Calculated properties

r²SCAN run on Sn2PdY (space group P4/nmm) finished: ρ × λ (worst axis) = 276 ×10⁻¹⁶ Ω m²
r2SCAN+D3(BJ) run on AgNa2AsO4 (space group I-4) finished: average electron effective mass = 0.41 m_0
HSE run on LiSi2P3 (space group Imm2), sheared by +1.5% between the [001] and [100] axes finished: softest optical mode frequency at q = 0 (negative if unstable) = 103.5 cm^-1
r²SCAN run on InZn2Au6 (space group C2/m) finished: zinc electric field gradient (Vzz) = 3.73 ×10²¹ V/m², EFG asymmetry parameter η at the Zn site = 0.10, magnitude of the Zn quadrupole coupling constant = 11.0 MHz, highest Zn NQR frequency = 3.29 MHz, indium electric field gradient (Vzz) = -12.1 ×10²¹ V/m², EFG asymmetry parameter η at the In site = 0.27
r²SCAN run on Ni8Rh2Zn (space group C2/m) finished: bulk modulus B0 = 211 GPa
r²SCAN run on ZrNiGa (space group P-62c) finished: ΔHf = -0.69 eV/atom
r²SCAN run on Al3Ga2IrSc3 (space group P-62m) finished: V/N = 17.6 Å3/atom
r²SCAN run on TiPo (space group P63/mmc) finished: Ti-3d N(EF) per eV per Ti atom = 1.23, Po-6p N(EF) per eV per Po atom = 0.11
r²SCAN run on (10-11) Pb3AlZr5 surface (space group P63/mcm), outermost layer Zr2Al, subsurface Pb finished: work function φ = 3.74 eV
HSE run on AgBi2InS5 (space group Cmc21), Sr on Ag's site finished: (+1/0) thermodynamic transition level above the valence band edge = 1.86 eV, (+1/0) thermodynamic transition level below the conduction band edge = 0.00 eV
RPA+ on r2SCAN's orbitals run on fluorite-type CaF2, migration of the N interstitial, charge state +1, unpaired electrons: 2 (remark: this method missed its lab check) finished: activation energy for 3D migration = 0.73 eV
r²SCAN run on Ta2AcCsO7 (space group P4/mmm) finished: formation energy relative to the convex hull = 0.0 meV per atom, cohesion energy = 6.87 eV/atom, mass density = 7.84 g/cm3, formation energy E_f calculated with spin–orbit coupling (SOC) = -3.225 eV/atom
GGA-PBEsol run on CrAg8 (space group I4/mmm), (001) surface, 8.1 Å film finished: surface energy γ = 1.20 J m⁻²
r²SCAN run on FeSi2 (space group Cmce), (110) surface, ending in Si over Si and Si, from the bulk band edges finished: surface electron affinity = 4.07 eV
r²SCAN run on BaCu2V2O8 (space group I-42d) finished: average electron effective mass = 20.00 m_0
r²SCAN run on ZnAgF5 (space group P-1) finished: average electron effective mass = 3.20 m_0
HSE run on MgBiO3 (space group R-3), -2% biaxial strain in the (10-10) plane finished: calculated energy band gap = 2.17 eV
r²SCAN run on KHgO3C3N3 (space group Pnma) finished: hole effective mass along the a axis = 3.2 m_0, mh* (∥ b) = 3.7 m_0
r2SCAN+rVV10 run on Sn2In2KCl7 (space group Imm2) finished: average Bader charge of K = 0.90 e, average Bader charge of In = 0.78 e, average Bader charge of Sn = 1.28 e, average Bader charge of Cl = -0.72 e
r²SCAN run on Ba3Y2Cu2PtO10 (space group C2/m) finished: root mean square displacement (RMSD) of O along the crystallographic a axis at 298 K = 0.084 Å, √⟨u_b²⟩ of O at 298 K = 0.087 Å, rms thermal displacement of O atoms parallel to c at 298 K = 0.086 Å
MS-B86bl run on Ga2AlZn3Hf (space group P1) finished: calculated energy band gap = 0.00 eV
r²SCAN run on VTiCs4F10 (space group C2/m) (remark: doubtful: it includes the strain energy of another functional's geometry) finished: ΔHf = -3.29 eV/atom
r²SCAN run on Ta7C6Bi2 (space group P-3m1) finished: V/N = 14.2 Å3/atom
GAM run on RbCsS (space group P42/mmc) finished: softest optical mode frequency at q = 0 (negative if unstable) = 24.52 cm^-1
r²SCAN run on Ge2AsP (space group Aem2), superlattice with a 4 + 4 repeat finished: electronic DOS in a window of about ±0.4 eV centered on the Fermi energy = 0.236 states/eV per atom
N12-SX run on Mo2AgLuO8 (space group P-3m1), at 20 gigapascals finished: calculated minimum direct band gap = 3.919 eV [measured: Mo2AgLuO8 (scheelite-type, I41/a) at ambient pressure: band gap = 3.08 eV]
r2SCAN with the coupling to phonons run on NbRhSi (space group Pnma) finished: γ (r2SCAN, with SOC correction if any) = 1.52 mJ/(mol K²)
r²SCAN run on TiSi2O5 (space group P1) finished: V/N = 13.2 Å3/atom
PET-OMAD-S+D3(BJ) (machine-learned potential) run on GaIn3Te2SeS (space group Cm) finished: softest optical mode frequency at q = 0 (negative if unstable) = 35.77 cm^-1
r2SCAN+DMFT at 600 K with a fixed double counting run on Y2Fe3Ru (space group R-3m), double counting: fixed, bands: r2scan, kelvin: 600 finished: magnetic-ion contribution to the states at the poorer edge of the DMFT gap (0 if there is no gap or a wide band sets it) = 0.00 %
r²SCAN run on Cu2BS3 (space group Cmc21) finished: 11 component of the elastic stiffness tensor in Voigt notation = 140 GPa, 12 component of the elastic stiffness tensor in Voigt notation = 89.2 GPa, 13 component of the elastic stiffness tensor in Voigt notation = 67.1 GPa, 22 component of the elastic stiffness tensor in Voigt notation = 166 GPa, 23 component of the elastic stiffness tensor in Voigt notation = 65.5 GPa, 33 component of the elastic stiffness tensor in Voigt notation = 188 GPa
r2SCAN+rVV10 run on non-crystalline Si0.87C0.06O0.07 (2.470 g/cc) (remark: a learned potential made the glass) finished: elastic modulus = 125.499 GPa, bond length averaged over all bonds = 2.240 Å, formation energy = -0.028 eV/atom, pressure = 1.874 GPa